Calculations on BaCaN (F-43m) with r²SCAN+rVV10 yield an energy of formation of -0.71 eV per atom.

With r2SCAN meta-GGA, we obtain for AuP3 (Pmmn) a nearest neighbours (P–P) of 2.19 Å and a nearest neighbours (Au–P) of 2.40 Å.

Calculations on Ge_Ca in Ca4GeP4 (P42/nmc) (under the most favorable growth conditions for the defect) with r²SCAN with HSE06 band edges (remark: further charges may be stable) yield a formation energy with Fermi level at valence band top (charge +2) of 0.77 eV and a formation energy with Fermi level at valence band top (charge 0) of 1.68 eV.

Calculations on Eu on BAs(110) with r²SCAN with HSE06 band edges (remark: this method failed a lab check: a barrier's change between two contacts on one III–V crystal; this method failed a lab check: a barrier's change between two nitrides or other such compounds on Si or Ge) yield an electron barrier of 1.38 eV and a hole barrier of 0.379 eV.

With r2SCAN meta-GGA, we obtain for Y3CoNi (C2/m) an elastic constant (C46) of -4.6 GPa.

Calculations on CoGa3 (P42/mnm) with r2SCAN meta-GGA yield a compliances at 0 K (S11 + S12) of 4.73 1/TPa, a compliances at 0 K (S13) of -2.31 1/TPa and a compliances at 0 K (S33) of 8.99 1/TPa.

With r2SCAN meta-GGA, we obtain for the (110) surface of Ba2CaTeO6 (Fm-3m) (5.9 Å film) a theoretical band gap of 2.79 eV.

Calculations on K3BaNb2As4 (Cm) with r2SCAN meta-GGA yield an energy of formation of -0.75 eV per atom.

With r²SCAN+U, we obtain for a neutral O vacancy in NiSc2O4 (P4122) (O-rich) a defect formation energy of 6.27 eV.

With r2SCAN meta-GGA, we obtain for Sc2RuPt (P4/mmm) a mean Bader charge (Sc) of 1.59 e, a mean Bader charge (Ru) of -1.35 e and a mean Bader charge (Pt) of -1.82 e.

Calculations on F on O's site in Zr3SiO8 (I-42m) (site 8i at 0.19 0.19 0.16, in the growth that favours it most) with r²SCAN with HSE06 band edges (remark: further charges may be stable) yield a formation energy with Fermi level at valence band top (charge +1) of -3.71 eV and a formation energy with Fermi level at valence band top (charge 0) of 1.09 eV.

Calculations on Cu7Ag(010) surface (Pmmm) (Cu3Ag termination above 4 Cu and, on the other side, 4 Cu termination above Cu3Ag) with r2SCAN meta-GGA yield a mean surface energy of 1.62 J/m² and a mean tensile surface stress averaged over directions of 1.9 N/m.

Calculations on LiYW2O8(011) surface (P2/c) (O termination above half a plane of Li2O2 and W) with r2SCAN meta-GGA yield an outer atoms move out from slab middle (O) of 0.00 Å.

Calculations on Fd-3m YPt2(100) on Ibam SiSe2(010) with r²SCAN+rVV10 yield a shortest distance across of 2.31 Å and an interface dipole of 0.0870 eV.

With r2SCAN meta-GGA, we obtain for W2O3(PO4)2 (Pnma) a bulk modulus of 48 GPa.

With r²SCAN + spin-orbit coupling, we obtain for KSi2P3 (C2/c) a valence spin splitting of 0.00 meV, a valence spin splitting coefficient α of 0.00 eV Å, a conduction spin splitting of 0.00 meV and a conduction spin splitting coefficient α of 0.00 eV Å.

Calculations on Ti_Al in 4H-AlN (P63mc) (crystallographic site 2a located at 0, 0, 0) with r²SCAN with HSE06 band edges yield a zero phonon line (hole capture at charge 0) of 4.01 eV, a relaxation energy (hole capture at charge 0) of 0.84 eV, a mean phonon energy (hole capture at charge 0) of 82 meV, a lower bound on the Huang Rhys factor (hole capture at charge 0) of 10.3, a classical barrier to nonradiative capture (hole capture at charge 0) of 2.98 eV and an emission peak if radiative (hole capture at charge 0) of 3.17 eV.

Calculations on melt-quenched amorphous (In2O3)0.333(MgO)0.4(WO3)0.267 with r²SCAN+rVV10 (remark: a learned potential made the glass) yield a mean Born charge (In) of 3.28 e, a mean Born charge (Mg) of 2.20 e, a mean Born charge (O) of -2.02 e and a mean Born charge (W) of 5.32 e.

Calculations on NaCl (100)/RbF (100) with r²SCAN+rVV10 with HSE06 band edges yield a valence offset (film less substrate) of 1.43 eV and a conduction offset (film less substrate) of 0.378 eV.

Calculations on RbTlTiO3 (Cmcm) with r²SCAN+rVV10 yield a net moment of 0.00 μB per atom.

Calculations on PdPt5Zn6 (P2/m) with r2SCAN meta-GGA yield a resistivity times mean free path along worst axis of 16.5 ×10⁻¹⁶ Ω m².

With r²SCAN+rVV10, we obtain for Ba2CaSnSe4 (P2/m) a mean electron mass of 0.45 electron masses.

With r2SCAN meta-GGA, we obtain for La3Ni7Al2 (R-3m) a bulk modulus of 109 GPa.

Calculations on Ag (110) on a BaMgF4 (010) substrate with r²SCAN+rVV10 yield a shortest distance across of 2.42 Å and an interface dipole of 0.865 eV.

Calculations on Sr2IrPd3Ga4 (P-4m2) with r2SCAN meta-GGA yield an energy of formation of -0.73 eV per atom.

Calculations on TaMnNiRh (I-4m2) (ε_[001] = +1.5%, uniaxial) with GGA-PBEsol yield a lattice constant a of 3.713 Å, a lattice constant c of 7.664 Å, a density of 12.49 g/cm³, a mean distance to the nearest neighbour of 2.626 Å, a shortest distance from Rh to its first shell of neighbours of 2.626 Å and a longest distance from Rh to its first shell of neighbours of 2.668 Å.

Calculations on CaCu2O4 (I41/a) with r²SCAN shifted to the HSE06 gap yield a refractive index at 589 nm (across c) of 2.64 and a refractive index at 589 nm (along c) of 3.37.

Calculations on CsCaErCl6 (P312) with r²SCAN+rVV10 yield a volume of 34.9 Å³ per atom.

With r²SCAN + spin-orbit coupling, we obtain for conduction electrons in Ca3MgO4 (Cmmm) a Seebeck coefficient at 300 K (doping 1e+18 per cm³) of -461 μV/K, a Seebeck coefficient at 300 K (doping 1e+19 per cm³) of -271 μV/K, a Seebeck coefficient at 300 K (doping 1e+20 per cm³) of -124 μV/K and a Seebeck coefficient at 300 K (doping 1e+21 per cm³) of -43 μV/K.

With r2SCAN meta-GGA, we obtain for Ca3Al2P4 (C2/c) a mean phonon frequency (Ca) of 167 cm-1, a mean phonon frequency (Al) of 301 cm-1 and a mean phonon frequency (P) of 255 cm-1.

With SOGGA11, we obtain for V_Ge (q = 0) in Fe4CoGe2 (R-3m) (28 atoms/cell) a density of states within about 0.4 eV of the Fermi level of 0.908 states/eV per atom, a spin polarisation near the Fermi level of -4.93 % and a largest spin moment on one atom of 2.352 μB.

Calculations on InAsS3(103) surface (Pnma) (S termination above As, S, 2 S, InS2 and As, from the bulk band edges) with r²SCAN+rVV10 yield a surface electron affinity of 4.89 eV.